Ru/AlSb (001) interface by DFT-r2SCAN → interface energy 1.10 J/m²